Computed values

Q: What does DFT-HSE06 give for interstitial oxygen in Zr7Ba2O16 in #148?
A: The transition level above valence band (+2/0) is 1.14 eV, the transition level below conduction band (+2/0) is 4.28 eV, the transition level above valence band (0/-2) is 2.32 eV and the transition level below conduction band (0/-2) is 3.10 eV.

Task: estimate the DFT-HSE06 result for Fe2RuOsP8 in #12 (+1% strain applied along the [001] axis).
Answer: longest distance from Fe to its first shell of neighbours 2.264 Å and mean transverse strain -0.159 %

Task: estimate the r2SCAN+U+rVV10 result for (H3O)Fe(H5O2)F5·2H2O in #7.
Answer: distance to the next valence band of its spin 0.00 eV

Task: estimate the r2SCAN+rVV10 result for InHgTeI in #156.
Answer: electrons per atom (filled shells, Hg 5d) 10, band centre from the valence band top (filled shells, Hg 5d) -6.70 eV, electrons per atom (filled shells, In 5s) 1.3, band centre from the valence band top (filled shells, In 5s) -5.56 eV, electrons per atom (filled shells, In 5p) 1.9 and electrons per atom (filled shells, Te 5s) 1.7

Q: What does DFT-r2SCAN give for Sn2Au3Co3 in #6 (same cell size and shape as Co3Cu3Sn2) (remark: doubtful: it relaxed to a cell whose proportions differ from the given one's by over 8%)?
A: The density of states within about 0.2 eV of the Fermi level is 0.790 states/eV per atom.

Task: estimate the r2SCAN+rVV10 shifted to the HSE06 gap result for LaTlBr4 in #15.
Answer: refractive index at long wavelengths 1.87, electronic permittivity 3.49, refractive index at 589 nm 1.92, birefringence at long wavelengths 0.080, birefringence at 589 nm 0.090 and Abbe number 24

Q: What does DFT-r2SCAN give for PtYGeSi in #63?
A: The elastic constant (C44) is 49.2 GPa, the elastic constant (C55) is 46.1 GPa and the elastic constant (C66) is 41.9 GPa.

Q: What does DFT-r2SCAN give for Ta2PbBa3O9 in #164?
A: The mean Bader basin volume (Ba) is 23.9 Å³, the mean Bader basin volume (Pb) is 19.8 Å³, the mean Bader basin volume (Ta) is 9.1 Å³ and the mean Bader basin volume (O) is 14.2 Å³.